YScN2 in P4/mmm was studied in RPBE, where its unit-cell volume (4 atoms) equals 53.89 Å³. Sb2As2Te5S in R3m was studied in rev-vdW-DF2, where its unit-cell volume (hexagonal axes) equals 872.1 Å³ and its number of formula units Z equals 3. Within r2SCAN, Nb2YbO6 in C2/m is found to have a unit-cell volume of 245.3 Å³ and a number of formula units Z of 2. ZnMgSe2 in R-3m was studied in PET-MAD-S 1.6 (machine-learned potential), where its unit-cell volume (hexagonal axes, 12 atoms) equals 236.9 Å³ and its volume per atom equals 19.74 Å³. Within r2SCAN+rVV10, CsHBr2 in I4/mcm is found to have a unit-cell volume (16 atoms) of 533.6 Å³. Within r2SCAN+SOC, ZnPbSe2 in P4/mmm is found to have a unit-cell volume of 97.78 Å³ and a number of atoms in the cell of 4. rock-salt GeS in Fm-3m was studied in WC, where its unit-cell volume equals 155.3 Å³ and its number of atoms in the cell equals 8. Au4CaSb2 in R-3m was studied in r2SCAN, where its unit-cell volume (hexagonal axes) equals 477.7 Å³, its number of atoms in the cell equals 21 and its volume per atom equals 22.75 Å³. Within r2SCAN+rVV10, Hf20InC16Sb8 in P-3m1 is found to have a unit-cell volume (45 atoms) of 769.0 Å³. Hf5CN4 in I4/m was studied in MACE-MPA-0 (machine-learned potential), where its unit-cell volume equals 235.0 Å³ and its number of formula units Z equals 2. Cs2Au2Zn2Te3Se in Cm was studied in HSE06, where its unit-cell volume equals 692.1 Å³, its number of formula units Z equals 2 and its volume per atom equals 34.61 Å³. Within r2SCAN, Pt3Fe2V4 in I4/mmm is found to have a unit-cell volume of 240.7 Å³ and a number of formula units Z of 2. La5In2 in C2/c was studied in r2SCAN, where its unit-cell volume equals 939.1 Å³ and its number of formula units Z equals 4. Within PBEsol, tetragonal SnSrO3 is found to have a unit-cell volume (20 atoms) of 264.1 Å³. Within PET-OMAD-S (machine-learned potential), CdLi2SiTeSe3 in Cm is found to have a unit-cell volume of 397.0 Å³ and a number of atoms in the cell of 16. Within PBEsol, Co4CdMg2O7 in R3m is found to have a unit-cell volume (hexagonal axes, 42 atoms) of 494.0 Å³.